Simulation summary

iron nickel oxide (FeNiO₂) in C2/m, no. 12 by LDA -> total spin moment 0.00 μB per formula unit
Sc2TaC2 in P-3m1 by r²SCAN -> magnetic moment 0.00 μB/formula unit
manganese platinum bromide (MnPtBr₆) in R3̄, no. 148 by LDA -> magnetic moment 0.00 μB/formula unit
Ta-Mo compound Ta₇Mo₅ in Cmmm, no. 65 by r²SCAN -> magnetic moment per formula unit 0.00 μB
AgTi2Si2N5 in P-3m1 by r²SCAN+rVV10 -> net moment per formula unit 0.00 μB
thallium yttrium copper selenide (Tl₂YCuSe₃) in P6₃/mmc, no. 194 by r²SCAN+rVV10 -> magnetic moment 0.00 μB/formula unit
cobalt iron oxide (CoFe₃O₆) in P1̄, no. 2 by r²SCAN+U -> net magnetic moment 1.0 μB per formula unit
Cs₃NiO₂(O₂)₂ in P1̄, no. 2 by r²SCAN+U (remark: the magnetic order is undecided) -> net magnetic moment 3.0 μB/formula unit
Fe2Mn in I4/mmm by PBEsol (remark: doubtful; other calculations of this phase find no net moment) -> net moment per formula unit 2.08 μB
sodium lithium vanadium bromide (NaLi₂VBr₆) in R3, no. 146 by r²SCAN+U+rVV10 -> net moment 2.0 μB/formula unit
gadolinium indium oxide (Gd₃InO₆) in R3̄, no. 148 by r²SCAN -> magnetic moment per formula unit 0.00 μB
ruthenium tungsten oxide (RuWO₅) in I4mm, no. 107 by PBEsol (remark: another spin order may be lower) -> magnetic moment per formula unit 0.84 μB
ZrV3C in Pnma by r²SCAN -> magnetic moment 0.00 μB/formula unit
ZrMnSi in P-62m by r²SCAN -> net magnetic moment 2.7 μB per formula unit
MoFePt2 in P4/mmm by PBEsol (remark: another spin order may be lower) -> net moment per formula unit 3.29 μB
radium tin telluride (RaSn₁₂Te₁₃) in P1, no. 1 by r²SCAN+rVV10 -> magnetic moment per formula unit 0.00 μB
titanium vanadium oxide (Ti₃V₁₀O₁₆) in R3̄m, no. 166 by r²SCAN+U -> total magnetic moment 0.00 μB per formula unit
Bi12ScO20 in I23 by r²SCAN -> net magnetic moment 0.00 μB/formula unit
SrGa5 in P6/mmm by r²SCAN -> total magnetic moment per formula unit 0.00 μB
CuCd₁₆Ge₈Si₈P₃₁ in P1, no. 1 by r²SCANh -> total magnetic moment per formula unit 0.00 Bohr magnetons
UNbO5 in Pbcm by r²SCAN -> magnetic moment per formula unit 0.00 μB
Zr-Nb-Sn compound Zr₃Nb₂Sn₃ in P6₃/mcm, no. 193 by r²SCAN -> net moment 0.00 μB/formula unit
LiGeF₅ in C2/c, no. 15 by r²SCAN -> total magnetic moment 0.00 μB/formula unit
KNa₂Pb₃Mg₃In₃Se₁₂ in P2/m, no. 10 by r²SCAN -> net moment 0.00 μB/formula unit